Computed values

When rhombohedral SnGeSeTe (R3m) (biaxially strained by -1% in the (10-10) plane) is calculated with hybrid DFT (HSE06), the lattice constant c is 21.55 Å, the density ρ is 6.045 g/cc, the average nearest-neighbor distance ⟨d_NN⟩ is 2.821 Å, the minimum distance from Te to its nearest neighbors is 2.825 Å, the first-shell Te bond distance (max.) is 2.854 Å and the ε_⊥ (normal to the (10-10) plane) is 0.692 %.
In experiments on unstrained Li2EuGeS4 (tetragonal, I-42m), a = 6.545, c = 7.696 Å (173 K) and the density is 3.694 g/cm³ (173 K, calculated from X-ray cell). We ran DFT (PBEsol) on tetragonal Li2EuGeS4 (I-42m) (biaxially strained by -0.75% in the (100) plane) and found that its lattice constant c is 7.392 Å, its density ρ is 3.925 g/cc, its average nearest-neighbor distance ⟨d_NN⟩ is 2.367 Å, its minimum distance from S to its nearest neighbors is 2.223 Å, its first-shell S bond distance (max.) is 2.419 Å and its ε_⊥ (normal to the (100) plane) is 0.476 %.